Calculated properties

r2SCAN+U gives Tm2Mn2O7 (Fd-3m) a field gradient Vzz (Mn) of 2.88 ×10²¹ V/m², a field gradient's asymmetry (Mn) of 0.00, a quadrupole coupling size (Mn) of 23.0 MHz and a highest NQR line (Mn) of 6.89 MHz.
r²SCAN predicts that hexagonal N3 Sn1 Zr4 (P6₃/mmc) has a field gradient Vzz (Sn) of -27.8 ×10²¹ V/m² and a field gradient's asymmetry (Sn) of 0.00.
r2SCAN+rVV10 predicts that orthorhombic Ag1 Cs2 S4 Ta1 (Fddd) has a field gradient Vzz (Cs) of 2.37 ×10²¹ V/m², a field gradient's asymmetry (Cs) of 0.14, a quadrupole coupling size (Cs) of 0.196 MHz, a highest NQR line (Cs) of 0.042 MHz, a field gradient Vzz (Ag) of -5.17 ×10²¹ V/m² and a field gradient's asymmetry (Ag) of 0.20.
r²SCAN gives rhombohedral Cr3 Mg2 S8 Y1 (R-3m) a field gradient Vzz (Y) of -4.32 ×10²¹ V/m², a field gradient's asymmetry (Y) of 0.00, a field gradient Vzz (Mg) of -0.24 ×10²¹ V/m², a field gradient's asymmetry (Mg) of 0.00, a quadrupole coupling size (Mg) of 1.14 MHz and a highest NQR line (Mg) of 0.342 MHz.
r²SCAN predicts that monoclinic Ca1 In8 Mg2 (C2/m) has a field gradient Vzz (Ca) of 0.19 ×10²¹ V/m², a field gradient's asymmetry (Ca) of 0.25, a quadrupole coupling size (Ca) of 0.190 MHz, a highest NQR line (Ca) of 0.040 MHz, a field gradient Vzz (Mg) of 0.18 ×10²¹ V/m² and a field gradient's asymmetry (Mg) of 0.21.
r²SCAN gives monoclinic Co2 Ni3 Rh2 (C2/m) a field gradient Vzz (Co) of -2.18 ×10²¹ V/m², a field gradient's asymmetry (Co) of 0.49, a quadrupole coupling size (Co) of 22.2 MHz, a highest NQR line (Co) of 4.63 MHz, a field gradient Vzz (Rh) of -0.66 ×10²¹ V/m² and a field gradient's asymmetry (Rh) of 0.03.
r²SCAN predicts that monoclinic Al2 H8 Sr1 (C2/m) has a field gradient Vzz (Sr) of -4.42 ×10²¹ V/m², a field gradient's asymmetry (Sr) of 0.82, a quadrupole coupling size (Sr) of 32.6 MHz, a highest NQR line (Sr) of 5.13 MHz, a field gradient Vzz (Al) of 0.68 ×10²¹ V/m² and a field gradient's asymmetry (Al) of 0.35.
r²SCAN gives tetragonal Ru2 Ta2 Y1 (I4/mmm) a field gradient Vzz (Y) of 2.41 ×10²¹ V/m², a field gradient's asymmetry (Y) of 0.00, a field gradient Vzz (Ta) of 22.8 ×10²¹ V/m², a field gradient's asymmetry (Ta) of 0.00, a quadrupole coupling size (Ta) of 1749 MHz and a highest NQR line (Ta) of 375 MHz.
r²SCAN predicts that monoclinic Ga2 S3 Y6 (C2/m) has a field gradient Vzz (Ga) of -7.53 ×10²¹ V/m², a field gradient's asymmetry (Ga) of 0.01, a quadrupole coupling size (Ga) of 31.1 MHz and a highest NQR line (Ga) of 15.6 MHz.
r2SCAN+rVV10 gives triclinic C₉H₇IN₂O (P-1) a field gradient Vzz (O) of -15.7 ×10²¹ V/m², a field gradient's asymmetry (O) of 0.10, a quadrupole coupling size (O) of 9.73 MHz, a highest NQR line (O) of 2.91 MHz, a field gradient Vzz (I) of 109 ×10²¹ V/m² and a field gradient's asymmetry (I) of 0.06.
r²SCAN gives monoclinic Ag2 F6 Tl1 (P2₁/c) a field gradient Vzz (Tl) of 18.0 ×10²¹ V/m², a field gradient's asymmetry (Tl) of 0.69, a field gradient Vzz (Ag) of -9.26 ×10²¹ V/m² and a field gradient's asymmetry (Ag) of 0.57.
r2SCAN+rVV10 gives Y4InTe2 (Cmcm) a field gradient Vzz (In) of -4.36 ×10²¹ V/m², a field gradient's asymmetry (In) of 0.78, a quadrupole coupling size (In) of 81.3 MHz, a highest NQR line (In) of 12.9 MHz, a field gradient Vzz (Te) of -2.99 ×10²¹ V/m² and a field gradient's asymmetry (Te) of 0.23.
r²SCAN gives trigonal Ac1 H1 O1 S1 (P3m1) a field gradient Vzz (H) of 3.95 ×10²¹ V/m², a field gradient's asymmetry (H) of 0.00, a quadrupole coupling size (H) of 0.273 MHz, a highest NQR line (H) of 0.205 MHz, a field gradient Vzz (S) of -0.98 ×10²¹ V/m² and a field gradient's asymmetry (S) of 0.00.
r²SCAN predicts that tetragonal Al1 Ga2 Zr2 (P4/mbm) has a field gradient Vzz (Zr) of -6.20 ×10²¹ V/m², a field gradient's asymmetry (Zr) of 0.83, a quadrupole coupling size (Zr) of 26.4 MHz, a highest NQR line (Zr) of 7.17 MHz, a field gradient Vzz (Ga) of -5.04 ×10²¹ V/m² and a field gradient's asymmetry (Ga) of 0.42.
r²SCAN gives tetragonal Ag2 Al1 Mg1 Sr1 (I-4m2) a field gradient Vzz (Sr) of 2.32 ×10²¹ V/m², a field gradient's asymmetry (Sr) of 0.00, a quadrupole coupling size (Sr) of 17.1 MHz, a highest NQR line (Sr) of 2.86 MHz, a field gradient Vzz (Mg) of 0.46 ×10²¹ V/m² and a field gradient's asymmetry (Mg) of 0.00.
r²SCAN predicts that YZnIn6 (P4/mmm) has a field gradient Vzz (Zn) of -2.57 ×10²¹ V/m², a field gradient's asymmetry (Zn) of 0.00, a quadrupole coupling size (Zn) of 7.60 MHz and a highest NQR line (Zn) of 2.28 MHz.